First-principles data

With LDA, we obtain for CoPt2NiSi2 (R-3m) a unit cell volume (hexagonal axes) of 251.2 Å³ and a number of formula units Z of 3. With r2SCAN, we obtain for Ta₂NbMo₃ (R3̄m, No. 166) a cell volume V (hexagonal axes, 18 atoms) of 312.1 Å³. Calculations on BaAg₂Au₃ (P6/mmm, No. 191) with LDA yield a conventional cell volume of 123.8 Å³ and a number of atoms in the cell of 6. Calculations on Ge₂CO₂ (I4̄m2, No. 119) with MACE-MPA-0+D3(BJ) (machine-learned potential) yield a unit cell volume of 124.4 Å³ and a number of atoms in the cell of 10. Calculations on NaVN₂ (P4/nmm, No. 129) with r2SCAN yield a unit-cell volume (8 atoms) of 101.0 Å³. With r2SCAN+rVV10, we obtain for BaCaNiZn (R3m) a unit cell volume (hexagonal axes) of 362.2 Å³ and a number of atoms in the cell of 12. Calculations on CdI2-type SiS₂ with PBEsol+D3 yield a conventional cell volume (Z = 1) of 52.38 Å³. With r2SCAN, we obtain for Mo₃WIr₂Cu₂ (C222, No. 21) a unit-cell volume of 227.7 Å³, a number of formula units Z of 2 and a volume per atom of 14.23 Å³. Calculations on ilmenite-type ZnSnO3 (R-3) with SOGGA11 yield a volume of the unit cell (hexagonal axes) of 355.8 Å³ and a number of formula units Z of 6. With vdW-DF-cx, we obtain for AlCl₃ (R3̄c, No. 167) a unit cell volume (hexagonal axes) of 474.8 Å³ and a number of atoms in the cell of 24. Calculations on Ba2MnTiO6 (R-3m) with r2SCAN yield a cell volume (hexagonal axes, 60 atoms) of 778.2 Å³. With PBEsol, we obtain for InCuO (Cmme) a cell volume of 205.7 Å³ and a number of atoms in the cell of 12. Calculations on TiAg (Pm-3m) with optB86b-vdW yield a cell volume of 34.37 Å³, a number of formula units Z of 1 and a volume per atom of 17.18 Å³. Calculations on Nb₄B₂SnS (P6̄m2, No. 187) with TM yield a cell volume of 120.5 Å³ and a number of atoms in the cell of 8. Calculations on Ti₄TaN₅ (I4/m, No. 87) with r2SCAN yield a unit cell volume (20 atoms) of 194.6 Å³. Calculations on ScIrIn₂ (Cmcm, No. 63) with r2SCAN yield a volume of the unit cell of 327.5 Å³ and a number of atoms in the cell of 16. Calculations on Pd with SCAN yield a unit-cell volume (4 atoms) of 59.38 Å³. Calculations on Cd₄HgS₃Te₂ (R3m, No. 160) with LDA yield a cell volume V (hexagonal axes) of 837.0 Å³ and a number of formula units Z of 3. Calculations on MnRhO₄ (P2₁/c, No. 14) with r2SCAN+U yield a cell volume of 118.0 Å³ and a number of atoms in the cell of 12. Calculations on FeIr2 (Cmcm) with r2SCAN yield a cell volume V (Z = 4) of 163.2 Å³. With PBEsol, we obtain for YMn2Ge2 (I4/mmm) a unit cell volume of 161.0 Å³ and a number of formula units Z of 2. With PBE+U, we obtain for EuCo9Ge2 (I41/amd) a unit cell volume (48 atoms) of 624.5 Å³. With rSCAN, we obtain for CsNa₂BN₂ (I4/mmm, No. 139) a unit cell volume (12 atoms) of 198.8 Å³. Calculations on BiAsTe₂S (P2/m, No. 10) with rVV10 yield a conventional cell volume of 300.7 Å³ and a number of formula units Z of 2.